{"compound": "Mg2Si", "space_group": "Fm-3m", "method": "PBEsol", "volume of the conventional unit cell (Z = 4) [Å³]": 253.2}
{"compound": "Cu3PSe4", "space_group": "I-42m, No. 121", "method": "r2SCAN", "unit cell volume (16 atoms) [Å³]": 327.3, "volume per atom [Å³]": 20.45}
{"compound": "InCdTeI", "space_group": "R3m, No. 160", "method": "r2SCAN+rVV10", "unit cell volume (hexagonal axes, 12 atoms) [Å³]": 449.0}
{"compound": "MoTeSe", "space_group": "P21/c, No. 14", "method": "rev-vdW-DF2", "cell volume [Å³]": 1429, "number of formula units Z": 20}
{"compound": "K2NH2Br", "space_group": "Cmm2, No. 35", "method": "r2SCAN", "unit-cell volume (12 atoms) [Å³]": 240.4, "volume per atom [Å³]": 20.03}
{"compound": "Zn4Cd2Sc8MgLi", "space_group": "P2/m, No. 10", "method": "r2SCAN", "unit cell volume (16 atoms) [Å³]": 322.7}
{"compound": "L12 FePd3", "method": "SevenNet-l3i5 (machine-learned potential)", "volume of the conventional unit cell [Å³]": 59.22, "number of atoms in the cell": 4}
{"compound": "Ta2HgO6", "space_group": "Pbcn, No. 60", "method": "r2SCAN", "unit cell volume [Å³]": 467.6, "number of atoms in the cell": 36, "volume per atom [Å³]": 12.99}
{"compound": "KPO2Br2", "space_group": "C2/c, No. 15", "method": "r2SCAN+rVV10", "volume of the unit cell [Å³]": 592.8, "number of atoms in the cell": 24}
{"compound": "Sc2SiSe5", "space_group": "P63/mmc, No. 194", "method": "r2SCAN+rVV10", "volume of the conventional unit cell (16 atoms) [Å³]": 397.4, "volume per atom [Å³]": 24.84}
{"compound": "Ir2Ti2Lu", "space_group": "Fmmm, No. 69", "method": "SevenNet-0 (machine-learned potential)", "remark": "doubtful: it relaxed to a cell whose proportions differ from the given one's by over 8%", "unit-cell volume [Å³]": 371.8, "number of atoms in the cell": 20, "volume per atom [Å³]": 18.59}
{"compound": "ZnHgPb6Te8", "space_group": "P2/m, No. 10", "method": "GFN1-xTB (tight binding)", "unit cell volume [Å³]": 465.3, "number of atoms in the cell": 16}
{"compound": "BePtGe", "space_group": "F-43m, No. 216", "method": "PBE", "unit cell volume (12 atoms) [Å³]": 187.9}
{"compound": "Mo3SnS2Te6", "space_group": "P3m1, No. 156", "method": "r2SCAN+rVV10", "volume of the conventional unit cell [Å³]": 295.8, "number of formula units Z": 1}
{"compound": "Ho2BaTe4", "space_group": "Pnma, No. 62", "method": "r2SCAN+rVV10", "volume of the conventional unit cell [Å³]": 979.7, "number of atoms in the cell": 28, "volume per atom [Å³]": 34.99}
{"compound": "Al8Ni5Na5O24", "space_group": "Amm2, No. 38", "method": "r2SCAN", "unit cell volume [Å³]": 871.1, "number of atoms in the cell": 84}
{"compound": "Hg5S4Te", "space_group": "I-4m2, No. 119", "method": "PBEsol", "unit-cell volume [Å³]": 540.9, "number of formula units Z": 2, "volume per atom [Å³]": 27.04}
{"compound": "PuSbTe", "space_group": "P4/nmm, No. 129", "method": "r2SCAN+rVV10", "unit cell volume [Å³]": 172.1, "number of atoms in the cell": 6, "volume per atom [Å³]": 28.68}
{"compound": "CuAu-ordered GaInSb2", "method": "PET-MAD-S 1.6 (machine-learned potential)", "unit cell volume (4 atoms) [Å³]": 127.7}
{"compound": "ScHfRuCu", "space_group": "F-43m", "method": "LDA", "unit cell volume [Å³]": 254.2, "number of formula units Z": 4}
{"compound": "MgCd2S2Se", "space_group": "Imm2", "method": "HSE06", "unit cell volume (Z = 2) [Å³]": 308.2}
{"compound": "Ir5Ta3", "space_group": "Cmmm, No. 65", "method": "PBE", "unit cell volume (Z = 2) [Å³]": 251.4}
{"compound": "Hg3AsS4Cl", "space_group": "P31c, No. 159", "method": "r2SCAN+rVV10", "unit cell volume [Å³]": 440.5, "number of atoms in the cell": 18}
{"compound": "IrMnO6", "space_group": "C2, No. 5", "method": "r2SCAN+rVV10", "unit cell volume (Z = 2) [Å³]": 195.4, "volume per atom [Å³]": 12.21}